DFT results

HSEsol predicts that a (101) thin film of Nb₈Ru (approximately 9 Å thick, {310} in cubic notation) has a theoretical bandgap of 0.0 eV.

DFT (r2SCAN) gives low kalsilite (KAlSiO₄) (remark: signs depend on the cell's orientation) a Pockels tensor component r33 of -0.88 pm/V, a Pockels tensor component r41 of 0.22 pm/V, a Pockels tensor component r13 of 0.03 pm/V and a Pockels tensor component r51 of -0.02 pm/V.

DFT (r2SCAN) predicts that the (110) orthorhombic silver indium sulfide surface (top layer AgS, then AgS and InS, from the bulk band edges) has a surface electron affinity of 5.4 eV.

r²SCAN+rVV10 predicts that FrTlS₄ (P1) has an E_above_hull of 37 meV atom⁻¹, a calculated density of 5.02 g/cm^3 and a heat of formation with spin-orbit effects included of -0.488 eV per atom.

DFT (r2SCAN) gives Hf₂RuAu₃ (P4mm) a mean Bader charge on hafnium atoms of 1.80 e, a mean Bader charge on ruthenium atoms of -0.81 e and a mean Bader charge on gold atoms of -0.93 e.

optB88-vdW gives the (101̄0) Ba₂MgF₆ surface (P3̄m1) (19.9 Å thin film) a surface electron affinity of 1.0 eV.

DFT (r2SCAN) gives Ca₂Ni₄RhGe₃ (P4̄m2) a magnetization of 0.044 T and a spin polarisation at the Fermi level of -2 %.

hybrid DFT (HSE06) gives V(Hf) in Hf₂N₂S (Immm) a (2+/4-) CTL above the VBM of 1.22 eV and a (2+/4-) CTL below the CBM of 1.98 eV.

r²SCAN+rVV10 predicts that a film of tetragonal CdZnTe₂(112) [zincblende (110)] on tetragonal AgAlSe₂(101) has an interfacial work of separation of 0.514 J/m^2, a minimum interfacial distance of 2.46 angstrom and an interface dipole of -0.268 eV.

DFT (r2SCAN) predicts that CuAu₁₄Sb (Amm2) has a mean Bader charge on copper atoms of 0.37 e, a mean Bader charge on gold atoms of -0.07 e and a mean Bader charge on antimony atoms of 0.60 e.

r²SCAN+rVV10 gives P-3m1 Ta2C(01-11) on P4/mmm NbIr(101) an interfacial work of separation of 4.38 J/m^2, a minimum interfacial distance of 2.27 angstrom and a work function difference (Ta₂C minus NbIr) of 0.22 eV.

DFT (r2SCAN) gives HfBeSi (P63/mmc) a pressure derivative of the highest mode frequency of 5.4 cm-1/GPa, a Grüneisen parameter of the highest-frequency mode of 1.20, a minimum phonon Gruneisen parameter with a low-frequency cutoff of 50 cm-1 of 1.12 and an incompressibility of 152 GPa.